Task: estimate the r²SCAN+rVV10 result for Au2Li2RbSb2 in R-3m.
Answer: Au-5d N(E_F) per eV per Au atom 0.082, Sb-5s N(E_F) per eV per Sb atom 0.015 and Sb-5p N(E_F) per eV per Sb atom 0.38

Task: estimate the r2SCAN result for Cd4HgO5 in C2/m.
Answer: lattice constant a 11.17 Å, unit-cell parameter b 3.362 Å, c lattice constant 8.248 Å, mass density 9.017 g/cm³, mean nearest-neighbour (NN) spacing 2.355 Å and β (conventional cell) 119.7 deg

Q: What does r2SCAN give for F7Fr2Ta in C2/c?
A: The distance to the convex hull is 0.0 meV/atom, the mass density is 6.37 g/cm³ and the heat of formation with spin-orbit effects included is -3.409 eV per atom.

Q: What does r²SCAN+rVV10 give for AgAsNaRb in P21/m?
A: The Bader partial charge averaged over Rb sites is 0.71 e, the Bader partial charge averaged over Na sites is 0.81 e, the Bader partial charge averaged over Ag sites is -0.22 e and the Bader partial charge averaged over As sites is -1.31 e.

Task: estimate the G0W0 from r²SCAN result for CdMg2Te3 in Cc.
Answer: calculated QP gap at the G0W0 level 3.30 eV

Task: estimate the r2SCAN result for Cu3PS2Se2 in Pmn21.
Answer: piezoelectric stress coefficient e_33 maximized over crystal orientation 0.21 C/m2, maximum longitudinal piezoelectric strain coefficient 1.8 pC/N, highest piezoelectric d constant for shear deformation 2.5 pC/N, magnitude of the piezoelectric charge constant under hydrostatic pressure 0.3 pC/N, maximum longitudinal piezoelectric voltage coefficient g_33* 16.8 mV m/N and largest electromechanical coupling k_t² 0.3 %

Task: estimate the r²SCAN+rVV10 result for amorphous HfO2–ZrO2–SiO2 (50 mol% HfO2, 27 mol% ZrO2, 23 mol% SiO2) (remark: a learned potential made the glass).
Answer: ρ 6.697 g/cm³, Young's modulus (Y) 122.290 GPa, mean coordination of the cations 5.821, bond length (mean) 2.035 Å and energy of formation ΔE_f -3.506 eV per atom

Q: What does r2SCAN give for GaPd2Sc3 in P4/mmm?
A: The bulk modulus is 106 GPa.

Task: estimate the r2SCAN result for F9PdTl3Zn2 in P-3m1.
Answer: conduction-band effective mass parallel to the ab plane 2.7 mₑ

Task: estimate the r²SCAN+rVV10 result for CdCu2Se2SiTe2 in Fmm2.
Answer: C44 32.7 GPa, C55 32.8 GPa and C66 15.3 GPa

Task: estimate the r²SCAN+rVV10 result for C14H22CoN4O10 in P-1.
Answer: hole effective mass m_h* at 17° from the (001) normal 10 mₑ and a-axis hole effective mass 49 mₑ

Q: What does r²SCAN+rVV10 with HSE06 band edges give for Ti vacancy in Hf2TiS6 in C2/m (in the growth that favours it most)?
A: The ΔE_f(q = +2) with the Fermi energy at the VBM is 1.77 eV, the ΔE_f(q = +1) with the Fermi energy at the VBM is 2.40 eV, the ΔE_f(q = 0) with the Fermi energy at the VBM is 2.48 eV and the ΔE_f(q = -1) with the Fermi energy at the VBM is 3.53 eV.